DFT results

At the r²SCAN level, BaAgGaGe2 in I-4m2 shows a unit cell volume (Z = 2) of 229.1 Å³.

According to GGA-PBEsol, Sr6PdCd2 in P-62m has a unit cell volume (Z = 1) of 325.3 Å³.

At the r2SCAN+rVV10 level, tetraindium triselenide in Pnnm shows a unit cell volume of 775.6 Å³, a number of atoms in the cell of 28 and a volume per atom of 27.70 Å³.

At the SevenNet-l3i5+D3(BJ) (machine-learned potential) level, lead tetrachloride in I-42m shows a unit cell volume of 314.5 Å³ and a number of formula units Z of 2.

According to LDA, LuNbO4 in Cmc21 has a unit cell volume of 306.8 Å³ and a number of formula units Z of 4.

At the r²SCAN level, Zr6Ta2NbC2N7 in R3m shows a unit cell volume (hexagonal axes) of 629.6 Å³ and a number of atoms in the cell of 54.

According to rev-vdW-DF2, mercurous iodide in F-43m has a unit cell volume of 374.2 Å³ and a number of atoms in the cell of 8.

At the HSE level, monoclinic sodium antimony disulfide shows a unit cell volume of 392.6 Å³ and a number of formula units Z of 4.

At the r2SCAN+rVV10 level, BiMg4Al5Te10 in P1 shows a unit cell volume (Z = 1) of 646.0 Å³.

According to GGA-PBEsol, cesium thallium trichloride in Fm-3m has a unit cell volume (Z = 8) of 1343 Å³.

At the r²SCAN level, KFeS2 in C2/c shows a unit cell volume of 400.3 Å³ and a number of formula units Z of 4.

At the SevenNet-l3i5+D3(BJ) (machine-learned potential) level, InGaAlN3 in Imm2 shows a unit cell volume of 149.2 Å³, a number of formula units Z of 2 and a volume per atom of 12.44 Å³.